Simulation summary

According to r2SCAN+rVV10 shifted to the HSE06 gap, C15H12N4O4S in P-1 has a direct-transition absorption onset at α = 1 × 10⁴ cm⁻¹ of 2.84 eV, a calculated absorption onset energy minus bandgap of 0.01 eV, a direct-transition absorption onset at α = 10 × 10⁴ cm⁻¹ of 2.84 eV, a direct optical absorption coefficient α at λ = 589 nm of 0.00 per μm and a photovoltaic efficiency limit of a 0.5 μm film from direct optical transitions of 6.4 %. According to r2SCAN+U shifted to the HSE06 gap, Ca3V2Si4O14 in C2/c has a direct-transition absorption onset at α = 1 × 10⁴ cm⁻¹ of 4.69 eV, a calculated absorption onset energy minus bandgap of 1.54 eV, a direct-transition absorption onset at α = 10 × 10⁴ cm⁻¹ of 5.30 eV, a direct optical absorption coefficient α at λ = 589 nm of 0.00 per μm and a photovoltaic efficiency limit of a 0.5 μm film from direct optical transitions of 0.7 %.